First-principles data

Within r²SCAN, AgPd7O12 in No. 10 is found to have a volume of the unit cell of 686.4 Å³ and a number of formula units Z of 3.
ordered PbS0.5Se0.5 in No. 122 was studied in GGA-PBEsol, where its unit cell volume (16 atoms) equals 591.0 Å³ and its volume per atom equals 36.94 Å³.
Rb2PbO2 in P-1 was studied in r²SCAN+rVV10, where its unit cell volume (Z = 4) equals 489.2 Å³.
Be8ZrTa3 in No. 69 was studied in HISS, where its cell volume (Z = 4) equals 563.1 Å³.
Within r²SCAN+rVV10, CoSbSe in No. 198 is found to have a unit cell volume (Z = 4) of 214.0 Å³ and a volume per atom of 17.83 Å³.
SrOs2P2 in I4/mmm was studied in r²SCAN, where its volume of the conventional unit cell equals 187.0 Å³ and its number of formula units Z equals 2.
Ca2Ga2Al5 in No. 123 was studied in r²SCAN, where its conventional cell volume equals 177.5 Å³, its number of formula units Z equals 1 and its volume per atom equals 19.72 Å³.
Li11Sr2O3N3 in No. 187 was studied in r²SCAN, where its unit cell volume equals 195.7 Å³ and its number of formula units Z equals 1.
MgZnSiGeO6 in No. 146 was studied in PBE+D3, where its unit cell volume (hexagonal axes) equals 289.4 Å³ and its number of formula units Z equals 3.
Within PBE+D4, LiPO2H2 in No. 12 is found to have a unit cell volume (Z = 4) of 298.5 Å³ and a volume per atom of 12.44 Å³.
ZrSSe in No. 156 was studied in PBE+D3(BJ), where its volume of the unit cell (3 atoms) equals 68.82 Å³.
Within GGA-PBEsol, OsPt4 in No. 87 is found to have a unit cell volume (10 atoms) of 147.5 Å³.
Within r²SCAN, MgScTiS4 in No. 6 is found to have a cell volume V of 579.0 Å³ and a number of formula units Z of 4.
Within DFT-LDA, SrHfBi6 in No. 123 is found to have a unit cell volume (Z = 1) of 230.9 Å³ and a volume per atom of 28.87 Å³.
MoWCoAl6 in No. 3 was studied in GGA-PBEsol, where its unit cell volume (9 atoms) equals 129.8 Å³ and its volume per atom equals 14.42 Å³.
La2PtO4 in No. 139 was studied in PET-OMat-S (machine-learned potential), where its volume of the conventional unit cell equals 216.0 Å³ and its number of atoms in the cell equals 14.
Within r²SCAN+rVV10, Pa3Rh3Sb4 in No. 220 is found to have a unit cell volume of 876.8 Å³ and a number of atoms in the cell of 40.
CsLuSeTe in No. 160 was studied in GGA-PBEsol, where its cell volume V (hexagonal axes) equals 397.7 Å³ and its number of atoms in the cell equals 12.
Sr2SiO3Cl2 in No. 87 was studied in r²SCAN, where its unit cell volume equals 1197 Å³, its number of atoms in the cell equals 64 and its volume per atom equals 18.70 Å³.
Fe6PbSi in P4/mmm was studied in PET-OMat-S (machine-learned potential), where its conventional cell volume (Z = 1) equals 101.3 Å³ and its volume per atom equals 12.66 Å³.
MgTi2C in No. 194 was studied in r²SCAN, where its volume of the unit cell equals 123.7 Å³, its number of atoms in the cell equals 8 and its volume per atom equals 15.46 Å³.
Within r²SCAN, RbMnSe2 in No. 119 is found to have a unit cell volume of 227.4 Å³ and a number of atoms in the cell of 8.
Within r²SCAN, Ti2Nb2CN3 in No. 123 is found to have a cell volume (Z = 1) of 82.43 Å³ and a volume per atom of 10.30 Å³.
CaTh2I6 in No. 164 was studied in r²SCAN+rVV10, where its unit-cell volume (Z = 1) equals 339.2 Å³.